Calculated properties

NaLiBe₂Sb₂ in P3̄m1 was studied in PET-OMAD-S (machine-learned potential), where its heat of formation equals -0.2 eV/atom. MgBe₃SeTe₃ in R3m was studied in PBEsol, where its theoretical density equals 4.599 g/cm^3, its average nearest-neighbour interatomic distance equals 2.390 Å, its lattice constant a equals 4.018 Å, its lattice constant c equals 39.75 Å and its average Be-site bond length (4 nearest neighbors) equals 2.430 Å. LaZn₂Si₂ in I4/mmm was studied in r²SCAN, where its unscreened Drude plasma energy equals 5.29 eV, its lowest unscreened intraband plasma energy over electric-field directions equals 4.13 eV, its first (lowest) plasmon energy equals 14.37 eV, its plasmonic FOM (−Re ε/Im ε) at 633 nm equals 0.13, its fraction of incident sunlight absorbed by an opaque specimen equals 41 % and its VLT (10 nm film) equals 25 %. Ba₂CaCu₂ in P4/mbm was studied in r²SCAN, where its incompressibility equals 21 GPa. Within Hartree-Fock, BaTiTa₂O₈ in C2/m is found to have a theoretical direct band gap of 13.59 eV. Ni2Al9 in P21/c was studied in r²SCAN, where its absorption cross section per unit volume of a small sphere in water from 400 to 700 nm equals 7.5 μm²/μm³ and its absorption cross section per unit volume of a small sphere in water from 700 to 1350 nm equals 2.6 μm²/μm³. Within r2SCAN+SOC, holes in ErAgS2 in I41md is found to have a largest ratio of power factor to scattering time at 300 K of 18 ×10¹⁰ W/(m K² s), a largest ratio of power factor to scattering time at 600 K of 39 ×10¹⁰ W/(m K² s) and a largest ratio of power factor to scattering time at 900 K of 58 ×10¹⁰ W/(m K² s). Within r²SCAN, AuInS in P2₁/c (at 300 K) is found to have a median group velocity of heat-carrying phonons along the direction of highest thermal conductivity of 1.3 km/s and a median relaxation time of heat-carrying phonons along the highest-κ direction of 48 ps. Li₅MnI₈ in Cmmm was studied in r2SCAN+U+rVV10, where its magnetization M equals 0.3 Bohr magnetons per atom. Within SCAN+rVV10, Al₂B₃As₃Sb₂ in Imm2 is found to have an average DOS within approximately ±0.2 eV of the Fermi level of 0.055 states/eV per atom. AgHfO(PO₄) in C2/c (at 300 K) was studied in r²SCAN, where its κL equals 1.5 W m⁻¹ K⁻¹, its lattice thermal conductivity without isotope scattering equals 1.5 W m⁻¹ K⁻¹, its phonon thermal conductivity for a grain size of 100 nm equals 1.4 W m⁻¹ K⁻¹, its thermal diffusivity α (lattice only) equals 0.67 mm²/s and its CV per unit volume equals 2.26 MJ/(m³ K). HfZr3 in Imm2 was studied in r²SCAN, where its Im ε_inter at ħω = 3 eV equals 18 and its Im ε_inter at ħω = 5 eV equals 8.5. BaPbGeO₄ in P2₁2₁2₁ (at 300 K) was studied in r²SCAN, where its heat-carrier mean free path (median) equals 32 nm, its v_median of heat-carrying phonons equals 1.7 km/s and its median lifetime of heat-carrying phonons equals 17 ps. Within r²SCAN, the (110) surface of MnAlSi in I4mm (10.6 Å film) (remark: doubtful) is found to have a maximum atom-resolved spin moment of 2.533 Bohr magnetons. Within HSE06+SOC, holes in RbLiBr2 in Cmcm is found to have a thermopower at 600 K for a doping level of 1e+18 cm⁻³ of 729 uV/K, a thermopower at 600 K for a doping level of 1e+19 cm⁻³ of 531 uV/K, a thermopower at 600 K for a doping level of 1e+20 cm⁻³ of 333 uV/K and a thermopower at 600 K for a doping level of 1e+21 cm⁻³ of 138 uV/K. La₆CoNiIn₂ in P1̄ was studied in r²SCAN, where its occupation n_5d per La atom equals 2.2, its mean energy of the filled lanthanum 5d states measured from the Fermi level equals -1.61 eV, its occupation n_4f per La atom equals 0.2, its mean energy of the filled lanthanum 4f states measured from the Fermi level equals -1.40 eV, its occupation n_3d per Co atom equals 7.9 and its mean energy of the filled cobalt 3d states measured from the Fermi level equals -2.25 eV.